Simulation summary

When BaCu₂O₄ [Fmmm, orthorhombic] is calculated with DFT (r2SCAN), the unit cell volume (Z = 4) is 438.2 Å³ and the volume per atom is 15.65 Å³.
When KNaCu₂Te₂ [P-3m1, trigonal] is calculated with DFT-PBEsol, the unit cell volume is 153.3 Å³, the number of formula units Z is 1 and the volume per atom is 25.56 Å³.
We ran DFT-PBE on AlB2-type zirconium diboride and found that its unit cell volume (Z = 1) is 30.86 Å³ and its volume per atom is 10.29 Å³.
We ran SevenNet-l3i5 (machine-learned potential) on NbCoGe [Pnma, orthorhombic] and found that its unit cell volume is 171.6 Å³ and its number of atoms in the cell is 12.
When TiBr₂ (titanium dibromide) [P6₃/mmc, hexagonal] is calculated with optB86b-vdW, the unit cell volume (Z = 2) is 135.5 Å³.
When UNi₆Ge₆ [P6/mmm, hexagonal] is calculated with SevenNet-l3i5 (machine-learned potential), the unit cell volume (Z = 1) is 182.7 Å³ and the volume per atom is 14.05 Å³.
We ran DFT (r2SCAN) on Sr₂Pd₂Ag [C2/m, monoclinic] and found that its unit cell volume is 244.3 Å³, its number of atoms in the cell is 10 and its volume per atom is 24.43 Å³.
We ran hybrid DFT (HSE06) on Pb₃Nb₂O₈ [R-3m, rhombohedral] and found that its unit cell volume (hexagonal axes) is 636.2 Å³ and its number of atoms in the cell is 39.
We ran revPBE on Li₂AuAlN₂ [Pmn2₁, orthorhombic] and found that its unit cell volume (Z = 2) is 148.5 Å³ and its volume per atom is 12.37 Å³.
When Sc₂YInO₆ [R3, rhombohedral] is calculated with DFT (LDA), the unit cell volume (hexagonal axes, 30 atoms) is 363.9 Å³.
We ran PET-OMat-S (machine-learned potential) on Mn3Co4 [I4mm] and found that its unit cell volume (14 atoms) is 159.9 Å³.
When Nb₂CSi [Pmmn, orthorhombic] is calculated with DFT-PBE, the unit cell volume is 113.9 Å³ and the number of atoms in the cell is 8.
We ran DFT (r2SCAN) on filled skutterudite ThFe₄P₁₂ and found that its unit cell volume (34 atoms) is 471.2 Å³.
We ran r2SCAN+D3(BJ) on Sb₂OS₂ (antimony oxysulfide) [C2/m, monoclinic] and found that its unit cell volume (Z = 4) is 436.0 Å³.
When SrRhF₆ [R-3m, rhombohedral] is calculated with DFT (r2SCAN), the unit cell volume (hexagonal axes) is 313.8 Å³ and the number of atoms in the cell is 24.
We ran optB88-vdW on α-tungstic oxide [P4/nmm, tetragonal] and found that its unit cell volume is 111.8 Å³, its number of formula units Z is 2 and its volume per atom is 13.97 Å³.
We ran HSE12s on Sc₃NiGa₃Ge₂ [P-62m, hexagonal] and found that its unit cell volume is 151.3 Å³, its number of atoms in the cell is 9 and its volume per atom is 16.81 Å³.
When Sb₂SeS₂ [Pnma, orthorhombic] is calculated with r2SCAN+rVV10, the unit cell volume (Z = 4) is 513.2 Å³.
When Ba₂Ca₂Au₄BiSb₃ [Cm, monoclinic] is calculated with SevenNet-0 (machine-learned potential), the unit cell volume is 706.5 Å³ and the number of formula units Z is 2.
When Nb₄Ag₃ [P6/mmm, hexagonal] is calculated with DFT (LDA), the unit cell volume is 118.0 Å³ and the number of atoms in the cell is 7.
We ran DFT (r2SCAN) on Cu6PtO8 [Immm] and found that its unit cell volume (Z = 2) is 348.0 Å³.
We ran r2SCAN+rVV10 on LiMnSb [P4/nmm, tetragonal] and found that its unit cell volume (6 atoms) is 133.1 Å³ and its volume per atom is 22.19 Å³.
We ran HSE12s on BaMg₂Ag₂ [I4/mmm, tetragonal] and found that its unit cell volume is 275.9 Å³ and its number of atoms in the cell is 10.
We ran PET-OMat-S (machine-learned potential) on PbGeSiN4 [Imma] and found that its unit cell volume is 318.9 Å³ and its number of formula units Z is 4.
When Gd₅Ga₃B [P6₃/mcm, hexagonal] is calculated with PBE+U, the unit cell volume is 441.4 Å³ and the number of atoms in the cell is 18.
When SrCaCr₂O₈ [I-4m2, tetragonal] is calculated with CAM-B3LYP+SOC, the unit cell volume (24 atoms) is 350.6 Å³.
We ran DFT (r2SCAN) on Cs₅Sr [Cmmm, orthorhombic] and found that its unit cell volume is 1262 Å³, its number of atoms in the cell is 12 and its volume per atom is 105.2 Å³.
We ran PET-MAD-S 1.6+D3(BJ) (machine-learned potential) on orthorhombic lanthanum tantalate and found that its unit cell volume is 323.5 Å³ and its number of atoms in the cell is 24.
When Mg₂YAs₂ [P-3m1, trigonal] is calculated with PET-OMAD-S (machine-learned potential), the unit cell volume (Z = 1) is 109.3 Å³ and the volume per atom is 21.86 Å³.
We ran DFT-PBEsol on Mg₁₄CuMnO₁₆ [P4/mmm, tetragonal] and found that its unit cell volume is 300.7 Å³ and its number of formula units Z is 1.
We ran DFT (r2SCAN) on Cs4InF5 [I4] and found that its unit cell volume is 511.5 Å³, its number of formula units Z is 2 and its volume per atom is 25.57 Å³.
When TaPtSi [P-62m, hexagonal] is calculated with LAK, the unit cell volume (9 atoms) is 139.3 Å³.